Simulation summary

[HSE06] Ti4ZnInN2 [P-6m2]: unit cell volume (Z = 1) = 108.6 Å³
[LDA] KCo2In9 [P6/mmm]: unit cell volume (Z = 1) = 267.2 Å³
[MACE-MPA-0 (machine-learned potential)] Sn2Pb2Si4C5Ge3 [Pm]: unit cell volume (16 atoms) = 283.7 Å³, volume per atom = 17.73 Å³
[GGA-PBE] Sn4Ge8Se3STe8 [P3m1]: unit cell volume (Z = 1) = 677.8 Å³
[GGA-PBE] francisite (BiCu3O2(SeO3)2Cl): unit cell volume (Z = 2) = 467.7 Å³
[r²SCAN] Co6SiGe2 [P-62m] (remark: doubtful): unit cell volume = 101.9 Å³, number of formula units Z = 1, volume per atom = 11.32 Å³
[HSE06] ZnAu3 [Pm-3m]: unit cell volume (Z = 1) = 67.13 Å³, volume per atom = 16.78 Å³
[r²SCAN] YCo4Al8 [I4/mmm]: unit cell volume = 367.9 Å³, number of formula units Z = 2, volume per atom = 14.15 Å³
[LDA] α-B2O3 [P3121]: unit cell volume = 128.5 Å³, number of formula units Z = 3
[PET-MAD-S 1.6 (machine-learned potential)] aluminium diboride (AlB2) [P6/mmm]: unit cell volume = 25.10 Å³, number of formula units Z = 1
[SevenNet-l3i5 (machine-learned potential)] GaIn3N4 [C2/m]: unit cell volume = 196.2 Å³, number of atoms in the cell = 16, volume per atom = 12.26 Å³
[GGA-PBEsol] Ga2B3N3As2 [Cm]: unit cell volume = 222.1 Å³, number of formula units Z = 2, volume per atom = 11.11 Å³
[r²SCAN] Nb6InSn [Pm-3]: unit cell volume (8 atoms) = 149.2 Å³
[PET-OMAD-S (machine-learned potential)] TaCuAl2 [P4/mmm]: unit cell volume = 58.35 Å³, number of formula units Z = 1
[GGA-PBEsol] MnAu2Zn [Fm-3m]: unit cell volume (16 atoms) = 246.0 Å³, volume per atom = 15.38 Å³
[r2SCAN+rVV10] In2SiI8 [C2/m]: unit cell volume (22 atoms) = 902.2 Å³